DFT results

We ran r2SCAN+rVV10 on SnGeO (space group Ama2, orthorhombic) and found that its unit cell volume (Z = 4) is 225.7 Å³. When Cd2STe (space group Cm, monoclinic) is calculated with PBEsol, the unit cell volume is 933.7 Å³, the number of formula units Z is 8 and the volume per atom is 29.18 Å³. When SrAl2C2 (space group P-3m1) is calculated with HSEsol, the unit cell volume (5 atoms) is 68.90 Å³. We ran r2SCAN on BaFeNiP2 (space group I-4m2, tetragonal) and found that its unit cell volume is 186.5 Å³ and its number of atoms in the cell is 10.